DFT results

r2SCAN run on GaMnPdZn in F-43m finished: mean net atomic charge of Mn from Bader analysis = 0.61 e, mean net atomic charge of Pd from Bader analysis = -0.82 e, mean net atomic charge of Zn from Bader analysis = 0.16 e, mean net atomic charge of Ga from Bader analysis = 0.05 e
r2SCAN+rVV10 run on FrNbRaSe4 in P2_1/m finished: mean net atomic charge of Fr from Bader analysis = 0.83 e, mean net atomic charge of Ra from Bader analysis = 1.51 e, mean net atomic charge of Nb from Bader analysis = 1.67 e, mean net atomic charge of Se from Bader analysis = -1.00 e
r2SCAN run on IrLa3Mg3Pt2 in P-62m finished: mean net atomic charge of La from Bader analysis = 1.38 e, mean net atomic charge of Mg from Bader analysis = 1.38 e, mean net atomic charge of Ir from Bader analysis = -3.58 e, mean net atomic charge of Pt from Bader analysis = -2.35 e
r2SCAN run on Cu6VZn5 in Cmmm finished: mean net atomic charge of V from Bader analysis = 0.97 e, mean net atomic charge of Cu from Bader analysis = -0.28 e, mean net atomic charge of Zn from Bader analysis = 0.14 e
r2SCAN run on FeNi4Pt3 in Immm finished: mean net atomic charge of Fe from Bader analysis = 0.91 e, mean net atomic charge of Ni from Bader analysis = 0.24 e, mean net atomic charge of Pt from Bader analysis = -0.63 e
r2SCAN+U run on KN3O11Pu in C2/c finished: mean net atomic charge of K from Bader analysis = 0.92 e, mean net atomic charge of Pu from Bader analysis = 2.75 e, mean net atomic charge of N from Bader analysis = 0.89 e, mean net atomic charge of O from Bader analysis = -0.58 e
r2SCAN run on MoO6Sr3 in R-3 finished: mean net atomic charge of Sr from Bader analysis = 1.61 e, mean net atomic charge of Mo from Bader analysis = 2.88 e, mean net atomic charge of O from Bader analysis = -1.28 e
r2SCAN+U run on Cl16Ti7 in P2_1/c finished: mean net atomic charge of Ti from Bader analysis = 1.66 e, mean net atomic charge of Cl from Bader analysis = -0.73 e
r2SCAN run on ordered Mg2.75Zn2.25Ag in Cmmm finished: mean net atomic charge of Mg from Bader analysis = 1.54 e, mean net atomic charge of Ag from Bader analysis = -1.32 e, mean net atomic charge of Zn from Bader analysis = -1.30 e
r2SCAN+rVV10 run on C13H14BClN4O4 in P-1 finished: mean net atomic charge of C from Bader analysis = 0.45 e, mean net atomic charge of H from Bader analysis = 0.19 e, mean net atomic charge of B from Bader analysis = 2.30 e, mean net atomic charge of O from Bader analysis = -1.35 e, mean net atomic charge of N from Bader analysis = -1.30 e, mean net atomic charge of Cl from Bader analysis = -0.25 e
r2SCAN+rVV10 run on C2H8AgAsF6N2 in Pnma finished: mean net atomic charge of Ag from Bader analysis = 0.59 e, mean net atomic charge of C from Bader analysis = 0.35 e, mean net atomic charge of As from Bader analysis = 3.26 e, mean net atomic charge of N from Bader analysis = -1.09 e, mean net atomic charge of H from Bader analysis = 0.24 e, mean net atomic charge of F from Bader analysis = -0.71 e
r2SCAN run on Ga2MgPd4Y in R-3m finished: mean net atomic charge of Y from Bader analysis = 1.78 e, mean net atomic charge of Mg from Bader analysis = 1.61 e, mean net atomic charge of Pd from Bader analysis = -0.98 e, mean net atomic charge of Ga from Bader analysis = 0.26 e
r2SCAN+U run on Ba2CuMoO6 in I4/mmm finished: mean net atomic charge of Ba from Bader analysis = 1.61 e, mean net atomic charge of Cu from Bader analysis = 1.26 e, mean net atomic charge of Mo from Bader analysis = 2.86 e, mean net atomic charge of O from Bader analysis = -1.22 e
r2SCAN+U run on scheelite CrErO4 finished: mean net atomic charge of Er from Bader analysis = 2.28 e, mean net atomic charge of Cr from Bader analysis = 2.15 e, mean net atomic charge of O from Bader analysis = -1.11 e
r2SCAN+rVV10 run on ruthenium monosulfide in P4/nmm finished: mean net atomic charge of Ru from Bader analysis = 0.42 e, mean net atomic charge of S from Bader analysis = -0.42 e
r2SCAN run on AlC3Ta4 in P6_3/mmc finished: mean net atomic charge of Ta from Bader analysis = 1.47 e, mean net atomic charge of Al from Bader analysis = -0.09 e, mean net atomic charge of C from Bader analysis = -1.93 e